We ran DFT-HSE06 on monoclinic Cu2Mn3O8 [#12] and found that its calculated smallest valence-to-conduction band separation at the same k-point is 3.02 eV.
When triclinic (NO2)8Pd(AsF6)7F6 [#2] is calculated with r²SCAN+rVV10, the G is 12 GPa and the Young's modulus of elasticity is 30 GPa.
When orthorhombic Y3AsS6 [#36] is calculated with DFT-r2SCAN, the formation energy relative to the convex hull is 62 meV/atom, the E_coh is 5.08 eV atom⁻¹ and the mass per unit volume is 3.71 g/cm^3.
We ran DFT-r2SCAN on rhombohedral Ba2Sr2In3 [#166] and found that its Ba-5d N(E_F) per eV per Ba atom is 0.47, its Sr-4d N(E_F) per eV per Sr atom is 0.27, its In-5s N(E_F) per eV per In atom is 0.018 and its In-5p N(E_F) per eV per In atom is 0.56.
When NaInGaI3 [P21/m] is calculated with r²SCAN+rVV10, the absolute value of eQV_zz/h at the indium nucleus is 81.2 MHz, the In NQR frequency ν_NQR (highest line) is 12.8 MHz, the EFG V_zz (Ga) is 2.84 ×10²¹ V/m², the Ga quadrupolar asymmetry parameter η_Q is 0.47, the absolute value of eQV_zz/h at the gallium nucleus is 11.8 MHz and the Ga NQR frequency ν_NQR (highest line) is 6.09 MHz.
We ran DFT-HSE06 on trigonal CaBiPuO6 [#163] and found that its calculated smallest valence-to-conduction band separation at the same k-point is 2.70 eV.
We ran DFT-r2SCAN on the monoclinic Mg8Pd2Zn (100) surface [#12] (half a plane of Zn termination above Mg) and found that its average surface stress (f_xx + f_yy)/2 (positive in tension) is 0.2 N/m.
When triclinic CrMoTe4 [#1] is calculated with r²SCAN+rVV10, the bulk modulus B_0 is 32 GPa.
When monoclinic C5FeO5 [#15] (at a pressure of 8 GPa) is calculated with mBJ, the calculated direct gap E_g,dir is 3.903 eV.
When primitive tetragonal ErRh4B4 is calculated with DFT-r2SCAN, the Im ε_inter at ħω = 3 eV is 16 and the Im ε_inter at ħω = 5 eV is 8.4.
We ran DD-RSH-CAM on interstitial Sn (Sn_{i}) in monoclinic ZrSnF6 [#13] and found that its charge-state transition level (+2/+4) referenced to the VBM is 2.22 eV, its charge-state transition level (+2/+4) under the CBM is 4.35 eV, its charge-state transition level (0/+2) referenced to the VBM is 3.63 eV, its charge-state transition level (0/+2) under the CBM is 2.95 eV, its acceptor ionization energy (−1/0) is 4.87 eV and its charge-state transition level (−1/0) under the CBM is 1.70 eV.
When rhombohedral IrTe6I3 [#167] (T = 300 K) is calculated with r²SCAN+rVV10, the median phonon MFP for thermal transport is 14 nm, the median v_g of heat-carrying phonons is 1.3 km s⁻¹ and the median τ_ph (heat carriers) is 10 ps.
We ran r²SCAN+rVV10 on Cs2TlRuCl6 [Fm-3m] and found that its calculated energy gap is 0.57 eV.
We ran DFT-r2SCAN on orthorhombic Y3PtSi3 [#44] and found that its free-carrier plasma frequency is 2.69 eV, its √⟨v_F²⟩ is 3.05 ×10⁵ m/s, its resistivity–mean free path product (ρλ) is 22.2 ×10⁻¹⁶ Ω m², its ħω_p,min is 1.78 eV, its maximum plasma frequency is 3.26 eV and its ρλ product along the best axis is 16.2 ×10⁻¹⁶ Ω m².
We ran r²SCAN+U on orthorhombic Mn2OF3 [#63] and found that its nearest-neighbour Mn–O distance is 1.90 Å and its nearest-neighbour Mn–F distance is 2.02 Å.
When Ti substituting for Ta (Ti_{Ta}) (site 1 of 2) in orthorhombic Ta2NbVO10 [#38] (substituted fraction x = 1/4) is calculated with DFT-r2SCAN, the net spin magnetic moment per cell is 1 Bohr magnetons and the largest on-site spin moment is 0.127 Bohr magnetons.
When orthorhombic ZnBeSe2 [#31] (T = 600 K) is calculated with DFT-r2SCAN, the median phonon MFP for thermal transport is 54 nm, the median v_g of heat-carrying phonons is 2.4 km s⁻¹ and the median τ_ph (heat carriers) is 21 ps.
We ran r²SCAN+rVV10 on EuCl4 [C2/m] and found that its magnetisation μ_0M is 0.44 T and its spin polarisation P(E_F) is 97 %.
We ran DFT-r2SCAN on monoclinic KAl2TaO6 [#12] (without spin polarization) and found that its mean atomic volume is 13.2 Å3/atom.
When SmCu2Si2 [I4/mmm] is calculated with DFT-r2SCAN, the mean atomic volume is 16.0 Å3/atom.
We ran DFT (LDA) on Y2Cu3Ga2 [C2/m] and found that its mean atomic volume is 16.7 Å3/atom.
We ran DFT (LDA) on monoclinic Sn2TeSe2S4 [#5] and found that its mean atomic volume is 23.3 Å3/atom.
We ran DFT-r2SCAN on orthorhombic Ca2CuO3 [#71] ((100) in-plane biaxial strain of -2%) and found that its lowest zone-center optical phonon frequency (negative if imaginary) is 172.7 cm⁻¹.
We ran DFT-r2SCAN on orthorhombic Li2SiO3 [#36] and found that its G is 55 GPa and its Young's modulus of elasticity is 135 GPa.
When cubic CaSiO3 perovskite ((001) in-plane biaxial strain of -2.25%) is calculated with r²SCANh, the calculated direct gap E_g,dir is 7.321 eV, the strain energy is 13.68 meV/atom and the mean in-plane normal stress in the tension-positive convention is -10.75 GPa.
When the tetragonal Sn2Sb (301) surface [#141] is calculated with r²SCAN+rVV10, the E_surf is 0.56 J m-2.
When tetragonal YAcO2Se [#99] (T = 300 K) is calculated with DFT-r2SCAN, the 3rd-order/2nd-order force ratio in percent for thermal displacements with classical statistics is 14, the Γ_4ph as a percentage of Γ_total for heat-carrying phonons is 5 and the 100 × κ_C/(κ_P + κ_C) is 1.
We ran r²SCAN+rVV10 on rhombohedral K4NdAc3S8 [#166] and found that its mean K Bader volume is 21.7 Å3, its mean Nd Bader volume is 19.9 Å3, its mean Ac Bader volume is 25.0 Å3 and its mean S Bader volume is 37.1 Å3.
We ran DFT-r2SCAN on InIr2O6 [P21/m] and found that its mean atomic volume is 11.5 Å3/atom.
When tetragonal TiCl4 [#121] is calculated with rVV10, the calculated energy gap is 3.03 eV.
When monoclinic RbKFe2Cl6 [#15] is calculated with r²SCAN+U+rVV10, the largest sphere-integrated spin magnetisation is 3.48 Bohr magnetons and the energy of the lowest competing magnetic order relative to the lowest altermagnetic order is -0.5 meV per magnetic atom.
We ran DFT-PBEsol on monoclinic BaSrPtBr [#11] (remark: without LO-TO splitting) and found that its highest phonon wavenumber at q = 0 (without LO–TO splitting) is 135 cm⁻¹.